DFT results

Within r2SCAN shifted to the HSE06 gap + spin-orbit coupling, KSrIrH6 [F-43m] is found to have an E_onset (direct absorption, α = 10/μm) of 5.51 eV, a coefficient of direct absorption for 589 nm light of 0.00 per μm and a photovoltaic efficiency limit of a 0.5 μm film from direct optical transitions of 0.0 %.
CdLiCsF4 [#11] was studied in DFT-r2SCAN, where its m_e* (DOS) equals 0.58 mₑ, its effective density of states in the conduction band at room temperature equals 1.1e+19 per cm³, its energy difference between the first and second conduction bands equals 2.62 eV, its effective mass of holes equals 20 mₑ, its m*_DOS,h equals 24 mₑ and its N_v at room temperature equals 2.9e+21 per cm³.